crystal & symmetry & functional & average Bader volume per Co atom [Å³] & average Bader volume per Hf atom [Å³] & average Bader volume per Te atom [Å³] \\
\hline
CoHfTe2 & Cmce & r²SCAN+rVV10 & 13.4 & 14.2 & 34.3 \\